Computed values

At the DFT (r2SCAN) level, Mg3Co2In7 (C2/c) shows a DOS(EF) of 0.35 per eV per atom.
According to DFT (r2SCAN), Sr8AgZn2 (C2/m) has an Ag 4d electron count per atom (filled states) of 9.9, an occupied Ag 4d band center relative to the Fermi level of -4.72 eV, a Zn 3d electron count per atom (filled states) of 10 and an occupied Zn 3d band center relative to the Fermi level of -7.11 eV.
According to r2SCAN shifted to the HSE06 gap, shannonite (Pb2O(CO3)) has a static refractive index n(0) of 2.04, an ion-clamped dielectric constant of 4.15, a n at 589 nm of 2.10, an optical anisotropy Δn in the long-wavelength limit of 0.120, a birefringence (λ = 589 nm) of 0.134 and a νd of 23.
According to r2SCAN+rVV10, Ba2SrIn2As4 (C2/m) has a V/N of 29.8 Å³/atom.
At the r2SCAN+rVV10 level, CaCuSn3 (I4mm) shows a heat of formation of -0.26 eV/atom.
According to r2SCAN+SOC, La4RuAu (C2/c) (remark: doubtful: it includes the strain energy of another functional's geometry) has a heat of formation of -0.47 eV/atom.
According to DFT (r2SCAN), Au4Zn5Al (C2/m) has an ωp of 7.59 eV, a Fermi-surface rms average of vF of 12.3 ×10⁵ m/s, a figure of merit ρ0λ of 11.1 ×10⁻¹⁶ Ω m², a lowest free-carrier plasma energy of 6.78 eV, a plasma frequency along the direction where it is highest of 8.07 eV and an electrical resistivity times electron mean free path (ρ·λ) for transport along the best axis of 9.98 ×10⁻¹⁶ Ω m².
According to DFT (PBEsol), ordered K0.5Na1.5PtH2 (P-4m2) (remark: doubtful) has a ⟨ε∞⟩ of 4.522 and a mean long-wavelength refractive index of 2.127.
According to r2SCAN+U, Sr4Y2Cu4Fe2O15 (Fmmm) has a bulk modulus B0 of 140 GPa.
At the DD-RSH-CAM level, O on F's site in CaF2 (Pnma) (site 4c at 0.48 0.25 0.84) shows a transition level ε(2+/+) measured from the VBM of 3.12 eV, a transition level ε(2+/+) measured down from the CBM of 10.51 eV, a transition level ε(+/0) measured from the VBM of 4.03 eV, a transition level ε(+/0) measured down from the CBM of 9.60 eV, a transition level ε(0/-) measured from the VBM of 7.41 eV and a transition level ε(0/-) measured down from the CBM of 6.21 eV.
At the r2SCAN+rVV10 level, amorphous Si61H34C5 at 2.059 g/cm³ (remark: a learned potential made the glass; the alloy has partly unmixed; this method failed its lab check; its conductivities tend to be low) shows a vibrational thermal conductivity at 100 K in the Allen–Feldman model of 0.354 W/(m·K), a vibrational thermal conductivity at 150 K in the Allen–Feldman model of 0.451 W/(m·K), a vibrational thermal conductivity at 200 K in the Allen–Feldman model of 0.507 W/(m·K), a vibrational thermal conductivity at 250 K in the Allen–Feldman model of 0.541 W/(m·K), a vibrational thermal conductivity at 400 K in the Allen–Feldman model of 0.586 W/(m·K) and a vibrational thermal conductivity at 500 K in the Allen–Feldman model of 0.599 W/(m·K).
At the r2SCAN+rVV10 with HSE06 band edges level, interstitial S in BaSnS3 (Pnma) shows a transition level ε(2+/+) measured from the VBM of 0.29 eV, a transition level ε(2+/+) measured down from the CBM of 1.40 eV, a transition level ε(+/0) measured from the VBM of 0.88 eV and a transition level ε(+/0) measured down from the CBM of 0.81 eV.
According to r2SCAN+rVV10, SrCaN (C2/m) has a Sr-4d N(EF) per eV per Sr atom of 0.31, a Ca-3d N(EF) per eV per Ca atom of 0.14 and a N-2p N(EF) per eV per N atom of 0.10.
According to DFT (r2SCAN), amorphous Fe-Co-Hf alloy (21 at.% Co and 20 at.% Hf, balance Fe) (remark: a learned potential made the glass; this method failed its lab check) has a lattice thermal conductivity at 300 K of 0.60 W/(m·K).
At the GW (G₀W₀@r2SCAN) level, NaIrS2 (P3m1) shows a calculated energy band gap of 1.89 eV.
According to DFT (r2SCAN), SrGeO3 (P212121) (temp. 300 K) has a median free path ℓ of the phonons that carry heat of 11 nm, a median speed of heat-carrying phonons of 2.3 km s⁻¹ and a median heat-carrier lifetime of 4.3 ps.
At the r2SCAN + spin-orbit coupling level, Ir2VAl (P4/mmm) shows a magnetocrystalline anisotropy K of 1.61 MJ/m³ and a MCA energy of 0.55 meV per magnetic atom.
According to r2SCAN + spin-orbit coupling, CuScTe2 (P-421m) has a valence-band spin-splitting energy of 0.00 meV, a valence-band spin-splitting coefficient α of 0.09 eV Å and a spin splitting ΔCB of 0.00 meV.
At the DFT (r2SCAN) level, Ti4FeCo5 (P4/mmm) shows a ratio of absorption cross-section to particle volume for a small sphere suspended in water at wavelengths of 400 to 700 nm of 8.3 μm²/μm³ and a ratio of absorption cross-section to particle volume for a small sphere suspended in water at wavelengths of 700 to 1350 nm of 4.9 μm²/μm³.
According to DFT (r2SCAN), ordered Sr0.5Ca0.5Al (Amm2) has a R(450 nm) of 45 %, a R(550 nm) of 49 %, a R(633 nm) of 51 % and a R(650 nm) of 50 %.
According to hybrid DFT (HSE06), ordered In0.5Ga0.5P0.5As0.5 (P3m1) ((10-10)-plane biaxial strain: +1.6%) has a calculated energy band gap of 0.58 eV.
According to DFT (r2SCAN), V4GaSiN2 (P-6m2) has a Vzz(N) of 0.36 ×10²¹ V/m², a nitrogen electric field gradient (EFG) asymmetry parameter of 0.39, a magnitude of CQ(N) of 0.176 MHz and a highest pure quadrupole resonance frequency of nitrogen of 0.149 MHz.
At the r2SCAN+rVV10 with HSE06 band edges level, Pnma ThS2(011) on F-43m GaAs(110) shows a valence-band edge of ThS2 above that of GaAs of -1.22 eV and a conduction-band edge of ThS2 above that of GaAs of -0.879 eV.
According to DFT (r2SCAN), Rb2O2 (Cmce) has an electron density-of-states effective mass of 2.0 m_e, an effective conduction band density of states (300 K) of 7.3e+19 per cm³, a gap to the next-higher conduction band of 0.99 eV, an effective mass of a hole (m*h) of 11 m_e, a mh* (DOS) of 14 m_e and a valence-band effective DOS at 300 K of 1.3e+21 per cm³.
According to r2SCAN with HSE06 band edges, a N atom occupying an O lattice site in P2Te2O9 (Cc) (4a site (0.48, 0.11, 0.39), most favorable growth conditions for the defect) has a formation energy with the Fermi level at midgap of 2.62 eV.
According to r2SCAN+rVV10 with HSE06 band edges, Pm-3m PbTiO3(100) on P-4m2 HgCdTe2(001) [zincblende (100)] has a valence-band edge of PbTiO3 above that of HgCdTe2 of -1.25 eV and a conduction-band edge of PbTiO3 above that of HgCdTe2 of 1.03 eV.
At the r2SCAN + spin-orbit coupling level, free holes in SrCuSbOSe2 (P21/m) (remark: The undoped crystal's own electrons and holes change the coefficient by 10 μV/K or more up to 10¹⁸ per cm³ at 900 K, and the second set's often at heavier doping and lower temperature too. Those values hang on the gap, and on giving electrons and holes the same relaxation time. r2SCAN usually makes a gap too narrow. HSE06 gives these bands a gap of 1.78 eV) shows a maximum power factor divided by relaxation time at 300 K of 13 ×10¹⁰ W/(m K² s) and a maximum power factor divided by relaxation time at 600 K of 26 ×10¹⁰ W/(m K² s).
At the DFT (r2SCAN) level, CaNiPdSi2 (I-4m2) shows a R(450 nm) of 41 %, a R(550 nm) of 46 %, a R(633 nm) of 55 % and a R(650 nm) of 58 %.
At the DFT (r2SCAN) level, CeNiSi (I41md) shows a DOS(EF) of 1.29 per eV per atom.
At the DFT (r2SCAN) level, FeRhAl2 (P4/mmm) shows a Fe 3d electron count per atom (filled states) of 6.9, an occupied Fe 3d band center relative to the Fermi level of -2.21 eV, a Rh 4d electron count per atom (filled states) of 8.5, an occupied Rh 4d band center relative to the Fermi level of -3.21 eV, an Al 3p electron count per atom (filled states) of 2.2 and an occupied Al 3p band center relative to the Fermi level of -4.21 eV.
According to r2SCAN+rVV10, CsAuBrCl2 (I4/mmm) has a distance to the convex hull of 15 meV atom⁻¹, a cohesive energy (E_coh) of 2.95 eV/atom, a D_calc of 5.20 g/cc and a formation energy with SOC of -1.208 eV/atom.
At the r2SCAN+U level, CuAs2O6 (C2/c) shows an AFM–PM transition temperature TN of 11 K, a magnetic transition temperature from mean-field theory (MFT) of 26 K, a TCW of -27 K, a magnon bandwidth of 14 meV, a maximum spin wave speed c_max of 5.2 km s⁻¹ and a smallest spin wave velocity of 3.0 km s⁻¹.